Calculated properties

Nb6VGa in Pm-3 | r2SCAN | states at the Fermi level per eV per atom of its element (Nb 4d): 0.81 | states at the Fermi level per eV per atom of its element (V 3d): 0.95 | states at the Fermi level per eV per atom of its element (Ga 4s): 0.033 | states at the Fermi level per eV per atom of its element (Ga 4p): 0.14
K2AgTaS4 in Fddd, (010) surface, ending in 2 S over K2AgTa | r2SCAN+rVV10 | surface energy: 0.34 J/m2